{"formula": "LiFeP2O7", "sg": "P21", "xc": "r2SCAN+U and HSE06", "remark": "signs depend on the cell's orientation", "piezoelectric coefficient d14 [pC/N]": 3.0, "piezoelectric coefficient d16 [pC/N]": 3.2, "piezoelectric coefficient d21 [pC/N]": 2.2, "piezoelectric coefficient d22 [pC/N]": 0.4, "piezoelectric coefficient d23 [pC/N]": 1.1, "piezoelectric coefficient d25 [pC/N]": 2.1}
{"formula": "BiSbS₃", "sg": "Pnma", "xc": "r2SCAN+rVV10", "me* [m₀]": 0.35}
{"formula": "Ga₆InZn", "sg": "P4/mmm", "xc": "r²SCAN", "electronic density of states at the Fermi level N(EF) [per eV per atom]": 0.35}
{"formula": "BaSi2O5", "sg": "C2/c", "case": "self-trapped hole", "xc": "r²SCAN", "energy gain upon self-trapping [eV]": 1.19, "energy level above the valence band maximum [eV]": 3.04, "strain energy of the distorted lattice [eV]": 1.85, "hopping energy barrier E_hop [eV]": 0.54}
{"formula": "Cu₃Co", "sg": "Pm3̄m", "case": "up-up-down-down spin configuration", "xc": "r²SCAN", "DOS near EF (about ±0.4 eV) [states/eV per atom]": 0.476, "largest local spin magnetic moment μ_spin [Bohr magnetons]": 1.865}
{"formula": "IGZO (InGaZnO₄)", "sg": "P2/m", "case": "Sn_{Ga}–V_{In} complex, chemically ordered alloy", "xc": "HSE06", "remark": "Sn_Ga–v_In(+2) can rearrange into a lower defect; the host may rearrange around Sn_Ga–v_In(+2); a lower state of Sn_Ga–v_In(+2) may be missing; Sn_Ga–v_In can rearrange into a lower defect; shallow levels aren't counted", "highest stable charge state q_max [e]": 2}
{"formula": "Zn3Mo2O9", "sg": "P21/m", "case": "self-trapped electron", "xc": "r²SCAN", "energy gain upon self-trapping [eV]": 0.79, "level position below the CBM [eV]": 1.78, "strain energy of the distorted lattice [eV]": 0.99, "hopping energy barrier E_hop [eV]": 0.29}
{"formula": "Zr₂SmN₃", "sg": "C2/m", "xc": "r²SCAN", "remark": "4f moments left out", "magnetic moment [Bohr magnetons per atom]": 0.00}
{"formula": "YAuTe2", "sg": "Imm2", "xc": "r2SCAN+rVV10", "atomic volume [A^3/atom]": 29.2}
{"formula": "CuSc₆Te₂", "sg": "P6̄2m", "xc": "r²SCAN", "compression modulus [GPa]": 76}
{"formula": "Pt9GaSn2", "sg": "P4/mmm", "xc": "r²SCAN", "heat of formation [eV/atom]": -0.42}
{"formula": "AlIn₈As₉", "sg": "Cmc2₁", "xc": "HSE06", "calculated energy band gap [eV]": 0.71}
{"formula": "Ag₂Mg₁₅Ba₂", "sg": "R3̄m", "xc": "r²SCAN", "heat of formation [eV/atom]": -0.05}
{"formula": "MnSnO3", "sg": "Pnma", "xc": "r2SCAN+U", "G [GPa]": 84, "modulus of elasticity in tension [GPa]": 217}
{"formula": "Zn₈Pt₄Sr", "sg": "I4/mmm", "xc": "r²SCAN", "Sr 4d projected DOS at the Fermi level (states/eV per Sr atom)": 0.67, "Pt 5d projected DOS at the Fermi level (states/eV per Pt atom)": 0.20, "Zn 3d projected DOS at the Fermi level (states/eV per Zn atom)": 0.009}
{"formula": "C7H4CuNS2", "sg": "I-4", "xc": "r2SCAN+rVV10", "nitrogen electric field gradient (Vzz) [×10²¹ V/m²]": -4.19, "EFG asymmetry parameter η at the N site": 0.91, "magnitude of CQ(N) [MHz]": 2.07, "highest nuclear quadrupole resonance frequency of nitrogen [MHz]": 2.02, "copper electric field gradient (Vzz) [×10²¹ V/m²]": 9.95, "EFG asymmetry parameter η at the Cu site": 0.50}
{"formula": "barium digermanate (BaGe₂O₅)", "sg": "Cmce", "xc": "HSE06", "calculated energy band gap [eV]": 3.91}
{"formula": "Ca3GaN3", "sg": "P63/m", "xc": "r²SCAN", "specific isochoric heat capacity cv at T = 298 K [J/g·K]": 0.616}
{"formula": "Hf2TiNi2Pd2As4", "sg": "Pm", "xc": "r²SCAN", "atomic volume [A^3/atom]": 16.5}
{"formula": "amorphous Ti89Nb11 oxide", "xc": "r2SCAN+rVV10", "remark": "a learned potential made the glass", "⟨Z*⟩ of Nb [e]": 6.67, "⟨Z*⟩ of O [e]": -2.69, "⟨Z*⟩ of Ti [e]": 5.36}
{"formula": "GaZn₂CuTe₄", "sg": "I4̄2m", "case": "temperature: 300, mass of: Te, mass: 79.0", "xc": "Boltzmann equation in r2SCAN, with Te's mass set to 79", "coherence fraction κC/(κP + κC) at room temperature from r2SCAN BTE calculations with one element's mass modified [%]": 1.53, "r2SCAN BTE 4ph share of heat-carrying phonon scattering at room temperature with mass substitution on one element [%]": 12.7, "phonon MFP at 50% κL accumulation at room temperature from the r2SCAN BTE with the atomic mass of one element modified [nm]": 171.2, "κL along a at room temperature (BTE, r2SCAN, one element's mass modified) [W/mK]": 9.80, "b-direction κph at room temperature from the Peierls–Boltzmann equation at the r²SCAN level, with one element assigned a different atomic mass [W/mK]": 9.80, "lattice thermal conductivity along the c axis at room temperature (BTE, r2SCAN, one element's mass modified) [W/mK]": 10.15}
{"formula": "SrBeSi2As4", "sg": "I-4", "xc": "PET-MAD-S 1.6 (machine-learned potential)", "lowest zone-center optical phonon frequency (negative if imaginary) [cm-1]": 48.33}
{"formula": "RhSb3S8", "sg": "R-3m", "case": "at 600 K", "xc": "r2SCAN+rVV10", "cubic anharmonic force as a percentage of the harmonic force at classical thermal displacements": 24, "percentage of the inverse lifetime of heat-carrying phonons due to four-phonon collisions": 8, "off-diagonal contribution to lattice thermal conductivity in percent": 9}
{"formula": "LaAlB₂O₆", "sg": "R3̄", "case": "temp. 300 K", "xc": "r²SCAN", "phonon frequency at which cumulative κ_lat reaches 50% of the total [cm-1]": 71, "phonon frequency at which cumulative κ_lat reaches 90% of the total [cm-1]": 325}
{"formula": "Sr₈P₅Br", "sg": "I4̄", "xc": "r2SCAN+rVV10", "mh (∥ ab) [m₀]": 0.93, "hole effective mass along the c axis [m₀]": 1.2}
{"formula": "BaSiN₂", "sg": "Cmce", "case": "N_{Si} center", "xc": "r2SCAN with HSE06 band edges", "number of unpaired electrons in the +1 charge state": 0.00, "number of unpaired electrons in the 0 charge state": 1, "number of unpaired electrons in the -1 charge state": 0.00}
{"formula": "Ta₄CTe₅", "sg": "C2/m", "xc": "r²SCAN", "heat of formation [eV/atom]": -0.44}
{"formula": "AlScZnMgS₅", "sg": "P3m1", "xc": "HSE06", "calculated Eg^dir [eV]": 1.96}
{"formula": "Sr3PdZn", "sg": "P21/m", "xc": "r²SCAN", "magnitude of CQ(Zn) [MHz]": 12.0, "highest nuclear quadrupole resonance frequency of zinc [MHz]": 3.61}
{"formula": "PtRh₃Fe₄", "sg": "Pmma", "xc": "r²SCAN", "magnetic moment [Bohr magnetons per atom]": 2.08}
{"formula": "m-hafnium oxide", "case": "Ba_{Hf}–N_{O} complex", "xc": "HSE06", "metastable ε(+1/+2) − Ev [eV]": 2.03, "metastable Ec − ε(+1/+2) [eV]": 3.66, "metastable ε(-2/-1) − Ev [eV]": 3.49, "metastable Ec − ε(-2/-1) [eV]": 2.20, "metastable ε(-3/-2) − Ev [eV]": 2.80, "metastable Ec − ε(-3/-2) [eV]": 2.88}
{"formula": "Ti₃O₃N₂", "sg": "Cmcm", "case": "C_{O} center, equilibrated with the material's decomposition phases, lattice site 4c (0, 0.75, 0.25)", "xc": "r2SCAN with HSE06 band edges", "remark": "further charges may be stable", "formation energy at the VBM for charge state +1 [eV]": 2.48, "formation energy at the VBM for charge state 0 [eV]": 4.50, "formation energy at the VBM for charge state -1 [eV]": 6.36}